C11H19NO (space group P21) / r²SCAN+rVV10 / electron effective mass for density of states calculations: 6.4 m₀ / NC (300 K): 4.1e+20 cm⁻³ / splitting between the lowest and second-lowest conduction bands: 0.00 eV / hole eff. mass: 3.9 m₀ / DOS effective mass m*_DOS (holes): 5.1 m₀ / 300 K effective density of valence-band states NV: 2.9e+20 cm⁻³
Zr₁₀IrSb₅ (space group I422, #97) / DFT (r2SCAN) / Zr 4d contribution to N(EF) in states per eV per Zr atom: 0.90 / Ir 5d contribution to N(EF) in states per eV per Ir atom: 0.78 / Sb 5s contribution to N(EF) in states per eV per Sb atom: 0.011 / Sb 5p contribution to N(EF) in states per eV per Sb atom: 0.081
LiNbO₂ (space group P6₃/mmc, #194) / hybrid DFT (HSE06) / calculated smallest direct band-gap energy Eg,dir: 2.41 eV / calculated fundamental gap including spin–orbit effects: 2.36 eV
ScTi₂N₃ (space group Immm, #71) / DFT (r2SCAN) / electron-phonon coupling parameter λep: 0.55 / percentage of the electron-phonon coupling constant λ from the three lowest branches: 37 % / superconducting transition temperature: 4.3 K / Tc^aniso: 4.7 K / critical temperature Tc estimated with McMillan's equation: 4.9 K / Allen-Dynes superconducting critical temperature: 5.0 K